- cubic FeNbAs (space group F-43m, cubic): GGA-PBEsol direction-averaged hole mass mh (harmonic mean) 0.897 m_0, modulus of rigidity (Hill average) 103.4 GPa, Hill Young's modulus EH 266.2 GPa, C11 356.4 GPa, C12 135.2 GPa
- orthorhombic Sn2PbBaO6 (space group Amm2, orthorhombic), -0.5% biaxial strain in the (001) plane: r²SCAN (remark: doubtful) direction-averaged hole mass mh (harmonic mean) 1.417 m_0
- Ga3Al3P5As (space group Pmm2), +1% uniaxial strain along [100]: GGA-PBE direction-averaged hole mass mh (harmonic mean) 0.264 m_0, elastic strain energy 0.836 meV atom⁻¹, longitudinal stress in uniaxial tension (+) or compression (−) 1.232 GPa
- tetragonal InYF6 (space group P4/mmm, tetragonal), -0.75% biaxial strain in the (110) plane: GGA-PBEsol (remark: doubtful) direction-averaged hole mass mh (harmonic mean) 3.468 m_0